First-principles data

Calculations on rhombohedral Ba4 Hf1 O12 Ru3(0001) [R-3m] (terminated by Ru over Ba, from the bulk band edges) with r2SCAN yield a surface electron affinity χ of 3.81 eV.

With r2SCAN, we obtain for monoclinic Ba<sub>2</sub>Si<sub>3</sub>O<sub>8</sub> (dibarium trisilicate) [P2<sub>1</sub>] a computed band gap of the nonpolar reference structure of 5.22 eV.